Calculated properties

monoclinic Al2InSb3 (space group #9) | r2SCAN+rVV10 | average Bader volume of In: 26.7 Å³ | average Bader volume of Al: 10.3 Å³ | average Bader volume of Sb: 45.9 Å³
orthorhombic GeInIr (space group #62) | r2SCAN meta-GGA | average Bader volume of Ir: 21.3 Å³ | average Bader volume of In: 16.5 Å³ | average Bader volume of Ge: 14.5 Å³
trigonal As2Cu2U (space group #164) | r2SCAN meta-GGA | average Bader volume of U: 20.8 Å³ | average Bader volume of Cu: 14.1 Å³ | average Bader volume of As: 22.4 Å³
triclinic C4H20MnN2O10S2 (space group #2) | r2SCAN+U+rVV10 | average Bader volume of N: 10.6 Å³ | average Bader volume of H: 3.4 Å³ | average Bader volume of Mn: 10.1 Å³ | average Bader volume of C: 8.1 Å³ | average Bader volume of O: 16.4 Å³ | average Bader volume of S: 13.0 Å³